First-principles data

crystal & space group & theory & result \\
\hline
hexagonal C2MoTa & P63/mmc & PET-OMat-S (machine-learned potential) & unit cell volume 88.33 Å³; number of atoms in the cell 8 \\
TiTa2Mo & F-43m & DFT-r2SCAN & unit cell volume (Z = 4) 271.2 Å³; volume per atom 16.95 Å³ \\
Sc2HfN & Immm & DFT-r2SCAN & unit cell volume (Z = 2) 145.0 Å³ \\
rhombohedral S2Se2TeZn5 & R3m & Stillinger-Weber (force field) & unit cell volume (hexagonal axes) 687.1 Å³; number of formula units Z 3; volume per atom 22.90 Å³ \\
Al3InAsBi3 & Pmm2 & N12 & unit cell volume 247.0 Å³; number of formula units Z 1; volume per atom 30.88 Å³ \\
trigonal Al3As2Ga3P4 & P3m1 & DFT-PBEsol & unit cell volume (12 atoms) 252.9 Å³ \\
SrCdO2 & R-3m & SevenNet-l3i5 (machine-learned potential) & unit cell volume (hexagonal axes, Z = 3) 186.0 Å³ \\
orthorhombic O2SrZn & Cmcm & DFT-PBEsol & unit cell volume (16 atoms) 217.0 Å³; volume per atom 13.56 Å³ \\